First-principles data

Ti$_4$C$_2$O (C2/m) / r2SCAN meta-GGA / ρ: 4.85 g/cc / energy above the convex hull of competing phases: 87 meV per atom / cohesive energy of the solid: 6.66 eV atom⁻¹ / Fermi-level density of states: 0.41 per eV per atom
CaAl$_2$SiO$_6$ (Cc), v$_{Al}$ defect, Wyck. 4a, frac. coords. 0.01 0.41 0.52, most defect-favoring growth limit / r2SCAN with HSE06 band edges / defect formation energy at mid-gap: 2.68 eV
ordered AgGaTe$_{1.5}$S$_{0.5}$ (C2), for T = 300 K / r2SCAN+rVV10 / phonon thermal conductivity in the a direction inside one 100 nm grain: 0.62 W m-1 K-1 / intragranular κ$_{lat}$ along the b axis (grain size 100 nm): 0.61 W m-1 K-1 / lattice thermal conductivity along the c axis within a single 100 nm grain: 0.57 W m-1 K-1
WRhCu$_4$ (F-43m) / SOGGA / heat of formation: 0.12 eV atom⁻¹
La3Al2VO9 (C2/m) / r2SCAN+U / bulk modulus: 204 GPa
ordered SrAu$_2$Sn$_{0.5}$Ge$_{1.5}$ (P-4m2) / r2SCAN meta-GGA / interband imaginary permittivity ε″ at 0.5 eV: 84 / interband imaginary permittivity ε″ at 0.75 eV: 39 / interband imaginary permittivity ε″ at 1 eV: 21 / interband imaginary permittivity ε″ at 1.25 eV: 19 / interband imaginary permittivity ε″ at 1.5 eV: 14 / interband imaginary permittivity ε″ at 2 eV: 10
NaY(BH$_4$)$_4$ (C222$_1$), (100) surface, terminated by a half-occupied layer of H over 2 H (out of B$_2$H$_2$), 2 B (out of B$_2$H$_2$), 2 H, a half-occupied layer of H and 2 H, from the bulk band edges / r2SCAN meta-GGA / conduction band minimum below the vacuum level: 2.96 eV
a-Ge$_{18}$Te$_{66}$Se$_{16}$ / r2SCAN+rVV10 (remark: a learned potential made the glass) / mass density: 5.21 g/cc
Ba2MgAs2 (Cmc21) / DFT (PBEsol) / lowest q = 0 optical phonon frequency ν$_{opt}$ (minus sign if imaginary): 58.39 cm⁻¹
Gd$_6$NiCl$_{10}$ (P-1) / r2SCAN+rVV10 shifted to the HSE06 gap / refractive index (589 nm, 24° from c): 1.22 / refractive index at 589 nm for light polarized at 30° to a: 1.36 / n (λ = 589 nm, E at 54° to b): 1.54
CoGaTaS$_5$ (P3m1) / HSE06+D3 (remark: the magnetic order is undecided) / maximum atomic magnetic moment μ$_{max}$: 0.36 Bohr magnetons / net magnetization: 0.07 T / energy by which FM order is favored over the best competing order: 1 meV per magnetic atom
Mg5VO6 (C2/m), (010) surface, 4.5 Å film / r2SCAN meta-GGA / mean nearest-neighbour distance: 2.039 angstrom / film thickness measured between the outermost atomic centers: 2.883 angstrom / minimum atomic pair distance r$_{min}$: 1.990 angstrom
YAB (YAl$_3$(BO$_3$)$_4$), F$_{O}$ defect, 9e Wyckoff site, (x, y, z) = (0.15, 0, 0.5) / HSE06 hybrid DFT (remark: further charges may be stable) / (+1/-1) transition level above the valence band: 5.70 eV / (+1/-1) transition level below the conduction band: 1.67 eV
Zr$_3$Pd$_2$PtIn$_3$ (P-62m) / r2SCAN meta-GGA / interband imaginary permittivity ε″ at 3 eV: 16 / interband imaginary permittivity ε″ at 5 eV: 11
Ba4ZnBi8 (Pmm2) / r2SCAN+rVV10 / heat of formation: -0.71 eV atom⁻¹
Cs4(HSeO4)2(H3AsO4)(SeO4) (P21) / r2SCAN meta-GGA / bulk modulus divided by modulus of rigidity: 2.61 / speed of sound (longitudinal): 2.74 km s⁻¹ / transverse sound velocity: 1.38 km s⁻¹ / average sound speed v$_{avg}$: 1.55 km s⁻¹ / Debye temperature θ$_D$: 179 K / minimum lattice thermal conductivity κ$_{min}$: 0.46 W m-1 K-1
Sr$_3$SiO$_5$ (P4/ncc), for T = 300 K / r2SCAN meta-GGA / median mean free path of heat-carrying phonons: 6.9 nm / median v$_g$ (heat carriers): 2.4 km s⁻¹ / median lifetime of heat-carrying phonons: 3.2 ps
Ru$_3$Co$_2$Ni (P3m1), (11-20) surface, d$_{slab}$ = 5.3 Å / DFT-LDA / calculated energy gap: 0.00 eV
Ti$_6$In$_2$N (P-3m1) / r2SCAN meta-GGA / bulk modulus: 119 GPa
La$_5$MgRe$_3$O$_{16}$ (P-1) / r2SCAN shifted to the HSE06 gap / zero-frequency electronic refractive index: 2.38 / optical permittivity ε$_{opt}$: 5.65 / optical constant n at 589 nm: 2.60 / optical anisotropy Δn in the long-wavelength limit: 0.260 / birefringence at a wavelength of 589 nm: 0.887 / direct-transition absorption onset at α = 1 × 10⁴ cm⁻¹: 1.57 eV
Ba$_2$Pd$_4$SnSb$_3$ (P-4m2) / r2SCAN meta-GGA / bare conduction-electron plasma energy E$_p$: 4.21 eV / minimum unscreened plasma energy over polarizations: 2.54 eV / lowest plasmon energy ħω_pl: 11.91 eV / plasmonic quality factor −ε$_1$/ε$_2$ at 633 nm: 0.80 / total solar absorptance of an opaque surface: 42 % / visible light transmittance of a 10 nm film: 57 %
V$_3$GaC$_2$ (P6$_3$/mmc) / DFT (PBEsol) / bulk modulus: 219 GPa
Cu$_2$Zn$_3$(AsO$_4$)$_4$ (P1) / r2SCAN meta-GGA / rate of change of the band gap with pressure: 9.0 meV/GPa / calculated dE_g/d ln V: -0.39 eV / calculated direct band gap deformation potential ∂E$_g$,dir/∂ln V: -0.32 eV / bulk modulus under hydrostatic loading: 43.7 GPa
C$_{20}$H$_{16}$ClNO (P-1) / HSE06 hybrid DFT / calculated minimum direct band gap: 2.67 eV / calculated band gap with SOC: 2.67 eV
LiCoAsO4 (lithium cobalt arsenate) (Pnma, #62) / r2SCAN+U / magnitude of the Co quadrupole coupling constant: 103 MHz / highest nuclear quadrupole resonance frequency of cobalt: 21.8 MHz / zz component of the As electric-field-gradient tensor in its principal axis system: -3.63 ×10²¹ V/m² / asymmetry parameter η of the As EFG tensor: 0.48 / magnitude of the As quadrupole coupling constant: 27.3 MHz / highest nuclear quadrupole resonance frequency of arsenic: 14.2 MHz
MgNiAl4 (Cmcm), (112) surface, no spin / r2SCAN meta-GGA / E$_{surf}$: 1.13 J m-2
C$_6$H$_{14}$O (C2/m) / r2SCAN+rVV10 / average C Bader charge: 0.16 e / average H Bader charge: 0.01 e / average O Bader charge: -1.12 e
PbMnO(BO3) (Pnma) / r2SCAN+U / frequency-pressure slope of the highest phonon mode: -4.5 cm-1/GPa / Grüneisen parameter of the highest-frequency mode: -0.17 / bulk modulus: 49 GPa
ordered In$_{0.25}$Ga$_{0.5}$Al$_{0.25}$Sb (P-42m) / optB88-vdW / elastic constant C$_{44}$: 29.30 GPa / Poisson's ratio (Voigt–Reuss–Hill average): 0.265 / theoretical Vickers hardness (H$_v$, empirical model): 3.534 GPa / isotropic aggregate V$_P$: 3.834 km s⁻¹ / transverse sound velocity v$_t$ of the polycrystalline aggregate: 2.167 km s⁻¹ / θ$_D$ from elastic constants: 226.0 K
NiAl2O4 (P4122), at 300 K / r2SCAN+U / cubic force at classical thermal amplitudes (% of harmonic): 13 / four-phonon scattering as a percentage of all scattering of heat-carrying phonons: 2 / percentage of lattice thermal conductivity from wave-like tunnelling: 2
pyrophyllite dehydroxylate (Al$_2$Si$_4$O$_{11}$) / Boltzmann equation in r2SCAN+rVV10 / off-diagonal share of the lattice thermal conductivity at 300 K from r2SCAN Boltzmann transport: 8.00 % / ratio of maximum to minimum directional lattice thermal conductivity at 300 K from the Boltzmann transport equation with the r2SCAN functional: 7.75 / lowest principal lattice thermal conductivity at 300 K from the phonon Boltzmann equation with r2SCAN force constants: 1.56 W m-1 K-1 / r2SCAN Boltzmann-equation mean phonon linewidth relative to frequency at 300 K: 2.50 % / average lattice thermal conductivity at 300 K (r2SCAN+rVV10): 7.72 W m-1 K-1
C$_2$PN$_3$Cl$_4$ (Cmcm) / r2SCAN+rVV10 shifted to the HSE06 gap / direct-transition absorption onset at α = 1 × 10⁴ cm⁻¹: 4.90 eV / calculated absorption onset energy minus bandgap: 0.10 eV / direct-transition absorption onset at α = 10 × 10⁴ cm⁻¹: 4.99 eV / α$_{direct}$ at λ = 589 nm: 0.00 per μm / ideal solar cell efficiency η (thickness L = 0.5 μm, direct absorption): 0.0 %